Simulation summary

Within PBEsol, O7 Sn2 Sr3 in Cmcm is found to have a volume of the conventional unit cell of 681.0 Å³ and a number of formula units Z of 4.
Within r²SCAN+U, F3 Li3 Mn1 O1 in P4/mmm is found to have a volume of the unit cell of 218.9 Å³ and a number of atoms in the cell of 24.
Within HISS+SOC, N4 Ti3 W1 in P3m1 is found to have a unit-cell volume of 93.68 Å³, a number of formula units Z of 1 and a volume per atom of 11.71 Å³.
Within r2SCAN, Co1 Cu2 Mo2 Rh3 in C222 is found to have a cell volume of 210.5 Å³ and a number of formula units Z of 2.
Ag2 Ge1 Pb1 S4 in Ama2 was studied in MACE-MPA-0 (machine-learned potential), where its cell volume equals 738.1 Å³, its number of formula units Z equals 4 and its volume per atom equals 23.06 Å³.
Ba3 Ca1 Ga3 in P63/mmc was studied in r2SCAN, where its unit cell volume (Z = 2) equals 473.8 Å³ and its volume per atom equals 33.84 Å³.
Within r2SCAN, Fe8 In2 Si1 in C2/m is found to have a conventional cell volume (Z = 2) of 294.8 Å³.
Within MACE-MPA-0 (machine-learned potential), HfTa2C3 in I4/mmm is found to have a unit-cell volume of 138.8 Å³ and a number of atoms in the cell of 12.
Within LDA, bcc W is found to have a conventional cell volume (2 atoms) of 30.84 Å³ and a volume per atom of 15.42 Å³.
La1 Pt1 Si1 in P-6m2 was studied in r²SCAN+rVV10, where its unit cell volume equals 66.63 Å³, its number of atoms in the cell equals 3 and its volume per atom equals 22.21 Å³.
Within MACE-MPA-0 (machine-learned potential), Mg3 Ru2 Ti3 in P-62m is found to have a unit-cell volume of 138.4 Å³ and a number of formula units Z of 1.
Br1 F2 Ge1 K1 in Pnma was studied in r²SCAN+rVV10, where its volume of the unit cell (20 atoms) equals 486.2 Å³.
Within rVV10, Fe1 Gd1 O3 in Pnma is found to have a unit cell volume (Z = 4) of 236.2 Å³.
Within SevenNet-l3i5 (machine-learned potential), Rb2O in I41/amd is found to have a unit cell volume (Z = 4) of 352.3 Å³.
Ca2 Mg4 S1 Te5 in C2/m was studied in PBEsol, where its volume of the unit cell (24 atoms) equals 624.8 Å³.
Within r2SCAN, Cr4 S8 Sn1 in F-43m is found to have a volume of the conventional unit cell (Z = 4) of 1022 Å³.
Ge3 Pt1 S2 Se2 in Imm2 was studied in rev-vdW-DF2, where its volume of the conventional unit cell equals 314.4 Å³ and its number of atoms in the cell equals 16.
Hf2 O9 Sr3 Ta1 in P4/mmm was studied in PBEsol, where its cell volume (15 atoms) equals 202.4 Å³.
Within SCAN, ZrAuIn in F-43m is found to have a cell volume (12 atoms) of 265.1 Å³.
Within r²SCAN+rVV10, mitrofanovite Pt3Te4 in R-3m is found to have a volume of the conventional unit cell (hexagonal axes, 21 atoms) of 497.3 Å³.
Within optB88-vdW, Ge7 Si5 in C2 is found to have a cell volume of 547.7 Å³ and a number of atoms in the cell of 24.
Y2Ag2Sn3 in Cmcm was studied in r2SCAN, where its cell volume V (28 atoms) equals 676.8 Å³.
As2 Ba1 Mg1 Sr1 in Cm was studied in LDA, where its unit cell volume equals 585.3 Å³ and its number of atoms in the cell equals 20.
Within optB88-vdW, wurtzite MgS in P63mc is found to have a unit cell volume of 93.48 Å³ and a number of atoms in the cell of 4.